{"compound": "ordered Hf₀.₅Zr₀.₅O₂", "space_group": "Pc, #7", "system": "Ga_Hf-Ga_Hf pair, alloy in an ordered configuration", "method": "HSE06", "remark": "the host may rearrange around Ga_Hf–Ga_Hf(0)", "M_tot (q = 0) [μB]": 0}
{"compound": "monoclinic hafnium(IV) oxide", "system": "Sr_Hf-C_O pair", "method": "HSE06", "remark": "C_O–Sr_Hf(+4) may not be converged", "M_tot (q = +4) [μB]": 0}
{"compound": "hexagonal germanium(IV) oxide", "system": "F_O", "method": "HSE06", "M_tot (q = +1) [μB]": 0, "M_tot (q = -1) [μB]": 0}
{"compound": "wurtzite GaN", "space_group": "P63mc", "system": "S on N's site next to interstitial N", "method": "HSE06", "remark": "S_N–N_i(+4) has rearranged away from the named sites; S_N–N_i(+4) may not be converged", "M_tot (q = +4) [μB]": 0}
{"compound": "zinc telluride", "system": "Vac_Zn-P_Te pair", "method": "HSE06", "remark": "the host may rearrange around P_Te–v_Zn(+1); P_Te–v_Zn can rearrange into a lower defect", "M_tot (q = +1) [μB]": 0}
{"compound": "β-Ga2O3", "space_group": "C2/m", "system": "Hf on Ga's site next to Li on Ga's site", "method": "HSE06", "remark": "another spin is within 0.1 eV", "M_tot (q = +2) [μB]": 3}
{"compound": "alpha-quartz SiO2", "space_group": "P3221", "system": "Al on Si's site next to interstitial Na", "method": "HSE06", "M_tot (q = +1) [μB]": 1, "M_tot (q = 0) [μB]": 0}
{"compound": "bixbyite diindium trioxide", "space_group": "Ia3̄, #206", "system": "Fᵢ-Ga_In pair", "method": "HSE06", "remark": "Ga_In–F_i(+2) can rearrange into a lower defect; Ga_In–F_i can rearrange into a lower defect; another spin is within 0.1 eV", "M_tot (q = +2) [μB]": 3}
{"compound": "indium monophosphide", "system": "Vac_In-O_P pair", "method": "HSE06", "remark": "O_P–v_In(+2) can rearrange into a lower defect; O_P–v_In can rearrange into a lower defect; the host may rearrange around O_P–v_In(+2)", "M_tot (q = +2) [μB]": 0}
{"compound": "zinc monoxide", "system": "Sn_Zn-Cl_O pair", "method": "HSE06", "M_tot (q = +3) [μB]": 0, "M_tot (q = +1) [μB]": 0}
{"compound": "gallium monoarsenide", "system": "In_Ga-Be_Ga pair", "method": "HSE06", "M_tot (q = -1) [μB]": 0}
{"compound": "sapphire (aluminum(III) oxide)", "system": "Hf_Al-Ge_Al pair", "method": "HSE06", "remark": "some electrons of Ge_Al–Hf_Al(-4) may be the host's own; Ge_Al–Hf_Al(-4) may not be converged; the host may rearrange around Ge_Al–Hf_Al(-4)", "M_tot (q = -4) [μB]": 0}
{"compound": "cubic diamond (carbon)", "system": "Hᵢ-Al_C pair", "method": "HSE06", "M_tot (q = 0) [μB]": 0, "M_tot (q = -1) [μB]": 1, "M_tot (q = -2) [μB]": 0}
{"compound": "aluminium nitride", "system": "Nᵢ-Ga_Al pair", "method": "HSE06", "M_tot (q = +3) [μB]": 0, "M_tot (q = +2) [μB]": 1, "M_tot (q = +1) [μB]": 2, "M_tot (q = 0) [μB]": 1, "M_tot (q = -1) [μB]": 0, "M_tot (q = -3) [μB]": 0}
{"compound": "wurtzite BeO", "space_group": "P63mc", "system": "Li on Be's site next to a vacancy of Be", "method": "HSE06", "remark": "Li_Be–v_Be(+1) can rearrange into a lower defect; Li_Be–v_Be can rearrange into a lower defect; another spin is within 0.1 eV", "M_tot (q = +1) [μB]": 4}
{"compound": "baddeleyite (zirconium(IV) oxide)", "system": "Sr_Zr-Nb_Zr pair", "method": "HSE06", "remark": "the host may rearrange around Nb_Zr–Sr_Zr(+1)", "M_tot (q = +1) [μB]": 0}
{"compound": "indium gallium zinc oxide", "space_group": "P2/m, #10", "system": "Al_Ga, alloy in an ordered configuration", "method": "HSE06", "M_tot (q = 0) [μB]": 0}
{"compound": "gallium monophosphide", "system": "Vac_Ga-O_P pair", "method": "HSE06", "M_tot (q = 0) [μB]": 2, "M_tot (q = -1) [μB]": 1, "M_tot (q = -2) [μB]": 0}
{"compound": "diamond-cubic Ge", "space_group": "Fd-3m", "system": "Sb on Ge's site next to interstitial H", "method": "HSE06", "M_tot (q = 0) [μB]": 0}
{"compound": "4H-SiC", "space_group": "P63mc", "system": "Mg on Si's site next to Si on C's site", "method": "HSE06", "remark": "Mg_Si–Si_C(+4) may not be converged", "M_tot (q = +4) [μB]": 0}
{"compound": "diamond cubic Si", "space_group": "Fd-3m", "system": "In on Si's site next to a vacancy of Si", "method": "HSE06", "M_tot (q = +1) [μB]": 0, "M_tot (q = 0) [μB]": 1, "M_tot (q = -1) [μB]": 2, "M_tot (q = -2) [μB]": 1}
{"compound": "CuAu-I ordered In₀.₅Ga₀.₅As", "system": "Te_As-Te_As pair, alloy in an ordered configuration", "method": "HSE06", "M_tot (q = +2) [μB]": 0}
{"compound": "red copper oxide", "space_group": "Pn3̄m, #224", "system": "Hᵢ-Hᵢ pair", "method": "HSE06", "M_tot (q = +1) [μB]": 1, "M_tot (q = 0) [μB]": 0}
{"compound": "zinc-blende Si₀.₅Ge₀.₅", "system": "Vac_Ge-P_Ge pair, alloy in an ordered configuration", "method": "HSE06", "remark": "P_Ge–v_Ge(+1) can rearrange into a lower defect; P_Ge–v_Ge can rearrange into a lower defect", "M_tot (q = +1) [μB]": 0}
{"compound": "tetragonal rutile tin(IV) oxide", "system": "Vac_Sn-Nb_Sn pair", "method": "HSE06", "remark": "Nb_Sn–v_Sn can rearrange into a lower defect", "M_tot (q = -2) [μB]": 1, "M_tot (q = -3) [μB]": 0}